BaSrLa$_2$Ag$_8$ [Immm, No. 71] was studied in HSE06 hybrid DFT, where its volume of the unit cell (24 atoms) equals 660.3 Å³.

Be$_2$SeTe [P$\bar{4}$m2, No. 115] was studied in MS-PBEl, where its unit-cell volume equals 80.20 Å³ and its number of formula units Z equals 1.